crystal; symmetry; method; result
BiNi₉; C2/m, no. 12; DFT (r2SCAN); unit cell volume (Z = 4) 511.2 Å³
CuFr₅O₂Te; P4/mmm, no. 123; r²SCAN+D3(BJ)-ATM; "volume of the conventional unit cell 356.1 Å³; number of atoms in the cell 9"